We ran r2SCAN+rVV10 on HfTa2Te6 (space group C2/m) and found that its conventional cell volume is 1511 Å³ and its number of formula units Z is 6.
When L-Mg2NF is calculated with r2SCAN, the conventional cell volume is 175.0 Å³ and the number of atoms in the cell is 16.
When Na4AlSe3 (space group C2/m, monoclinic) is calculated with r2SCAN+rVV10, the conventional cell volume is 788.8 Å³ and the number of atoms in the cell is 32.
We ran SevenNet-0 (machine-learned potential) on TaZr2TiN2 (space group Amm2) and found that its conventional cell volume is 176.4 Å³, its number of atoms in the cell is 12 and its volume per atom is 14.70 Å³.